When electrons in GeSe2 (Ibam) is calculated with HSE06 + SOC, the maximum S²σ/τ at 600 K for abs(S) ≥ 100 μV/K is 7.6 ×10¹⁰ W/(m K² s) and the maximum S²σ/τ at 900 K for abs(S) ≥ 100 μV/K is 15 ×10¹⁰ W/(m K² s).

We ran DFT-r2SCAN on Fe5ZnAl6 (Cmmm) and found that its zz component of the Zn electric-field-gradient tensor in its principal axis system is 4.12 ×10²¹ V/m², its quadrupole asymmetry parameter for zinc is 0.13, its absolute value of eQV_zz/h at the zinc nucleus is 12.1 MHz and its position of the highest-frequency peak in the zinc NQR spectrum is 3.63 MHz.

When Ba2 Mn1 O3 (Immm, No. 71) (constrained to the Sr2MnO3 lattice) is calculated with DFT-PBEsol, the N(E) within ~0.2 eV of E_F is 0.141 states/eV per atom, the spin polarisation in the vicinity of the Fermi level is -63.67 % and the maximum local spin moment is 2.559 μB.

When MgPt5Al4 (P4/mmm) is calculated with DFT-PBEsol, the ρ_calc is 12.61 g/cm³, the mean NN distance is 2.640 Å, the lattice constant a is 2.977 Å, the c-axis lattice parameter is 16.45 Å and the d_avg (Pt site to first-shell neighbours) is 2.799 Å.